According to DFT-r2SCAN, FrIn3 [I-4m2] has an indium 5s occupation number per atom of 1.2, a centre of gravity of the occupied In 5s states with respect to the top of the valence band of -5.42 eV, an indium 5p occupation number per atom of 2.1 and a centre of gravity of the occupied In 5p states with respect to the top of the valence band of -2.61 eV.